Computed values

## RbNi2P2 (space group I4/mmm)
PBE results
cell volume: 201.5 Å³
number of atoms in the cell: 10

## Na2GeS3 (space group P2_1/c)
r2SCAN results
cell volume V: 562.8 Å³
number of formula units Z: 4

## Zr4FeNiAs2 (space group Pm)
r2SCAN results
unit-cell volume: 143.0 Å³
number of atoms in the cell: 8

## cubic Laves phase NbCr2
SevenNet-l3i5 (machine-learned potential) results
unit cell volume: 336.9 Å³
number of formula units Z: 8

## La3Y3Zn3AlTl2 (space group Imm2)
HISS+SOC results
unit cell volume: 639.8 Å³
number of atoms in the cell: 24

## Tl2AgF6 (space group P42/mnm)
r2SCAN results
volume of the conventional unit cell (18 atoms): 306.0 Å³

## Mg3Sc2Rh (space group P4/mmm)
LDA results
unit-cell volume: 118.9 Å³
number of formula units Z: 1

## TlSiP (space group R3m)
optB88-vdW results
cell volume V (hexagonal axes, 18 atoms): 462.8 Å³

## PbHfO3 (space group P21/m)
r2SCAN results
unit-cell volume (10 atoms): 150.2 Å³

## Mg2SbN3 (space group C2/c)
SOGGA results
cell volume: 303.8 Å³
number of formula units Z: 4
volume per atom: 12.66 Å³

## V5MoSi2 (space group P-4m2)
PBEsol results
unit-cell volume (8 atoms): 103.6 Å³
volume per atom: 12.95 Å³

## CuCr5Se8 (space group F-43m)
r2SCAN results
unit cell volume (56 atoms): 1154 Å³

## TaRu3P2 (space group Pmc2_1)
r2SCAN results
conventional cell volume (12 atoms): 163.1 Å³
volume per atom: 13.59 Å³

## Cr3Ir5 (space group I4/mmm)
r2SCAN results
unit cell volume (Z = 2): 219.5 Å³

## SrOsO4(OH)2 (space group P1)
r2SCAN results
cell volume: 141.4 Å³
number of formula units Z: 1

## B20 CoSi
PBE results
cell volume (Z = 4): 86.74 Å³
volume per atom: 10.84 Å³

## KMn2SnBr8 (space group P-3)
r²SCAN+U+rVV10 results
unit cell volume: 382.8 Å³
number of atoms in the cell: 12

## La8Bi5Te (space group I-4)
r2SCAN results
unit cell volume (Z = 2): 960.7 Å³

## Rb24Pb7RuF48 (space group P-1)
r2SCAN results
cell volume: 1610 Å³
number of atoms in the cell: 80

## Ta3Ag2Au2 (space group I4/mmm)
r2SCAN results
unit cell volume: 245.0 Å³
number of formula units Z: 2

## NbW2S4Se2 (space group Cm)
PBE+D3(BJ) results
unit cell volume (Z = 2): 331.0 Å³

## HfSn3S6Te2 (space group P3m1)
HSE06+D3(BJ) results
cell volume (Z = 1): 281.1 Å³

## HfIrNiSi2 (space group Cccm)
r2SCAN results
unit cell volume: 287.1 Å³
number of atoms in the cell: 20

## ThMnCo4 (space group F-43m)
r2SCAN results
volume of the conventional unit cell (Z = 4): 347.8 Å³

## SmMnSi (space group P4/nmm)
PBEsol results
volume of the unit cell: 110.3 Å³
number of atoms in the cell: 6

## Na2B4O7 (space group P312)
PBE results
volume of the conventional unit cell (Z = 1): 126.5 Å³

## YHfZr (space group P3m1)
HSE06 results
cell volume (3 atoms): 77.74 Å³

## RbBr2Cl (space group P4/mmm)
PBEsol results
cell volume V (4 atoms): 167.0 Å³
volume per atom: 41.74 Å³

## TaNbMo4 (space group P-3m1)
r2SCAN results
unit cell volume: 97.88 Å³
number of formula units Z: 1
volume per atom: 16.31 Å³

## Mo2Au (space group Fmmm)
PET-OMat-S (machine-learned potential) results
volume of the unit cell (Z = 4): 196.8 Å³

## SbNbO4 (space group I4_1/a)
SevenNet-0 (machine-learned potential) results
unit cell volume: 318.9 Å³
number of atoms in the cell: 24
volume per atom: 13.29 Å³

## NaAl(SO4)2 (space group P-4)
r2SCAN results
cell volume V: 171.2 Å³
number of atoms in the cell: 12